compound	space group	case	theory	isomer shift against CaSnO3 or SnO2 (Sn) [mm/s]	quadrupole splitting (Sn) [mm/s]	field gradient Vzz (Sn) [×10²¹ V/m²]	field gradient's asymmetry (Sn)
monoclinic CoSn2Br6	No. 15	Sn-119 Mossbauer data	r2SCAN+rVV10	3.80	0.70	-8.48	0.09
K4Zn2SnSi	Amm2	119Sn Mössbauer spectrum	r2SCAN meta-GGA	1.93	0.14	-1.62	0.32